At the r2SCAN level, the (11-20) surface of Ga5N2As2Sb [R3m] (5.6 Å film) shows an average nearest-neighbor distance ⟨dNN⟩ of 2.193 Å, a vertical distance between the film's topmost and bottommost nuclei of 4.976 Å and a shortest interatomic contact of 1.872 Å. According to r2SCAN, ScNiCoIn [F-43m] (on the lattice of ScIrCoIn) has an average nearest-neighbor distance ⟨dNN⟩ of 2.733 Å and an average nearest-neighbor distance at the 8-coordinate Ni site of 2.733 Å. According to r2SCAN, the (100) surface plane of ordered In0.6Ga0.4As0.2Sb0.8 [#44] (6.7 Å film) has an average nearest-neighbor distance ⟨dNN⟩ of 2.697 Å, a vertical distance between the film's topmost and bottommost nuclei of 5.194 Å and a shortest interatomic contact of 2.641 Å. According to PBEsol, Zr4Cr2IrRh intermetallic [#123] (on the lattice of Nb4Cr2IrRh) has an average nearest-neighbor distance ⟨dNN⟩ of 2.673 Å and an average nearest-neighbor distance at the 14-coordinate Zr site of 2.870 Å.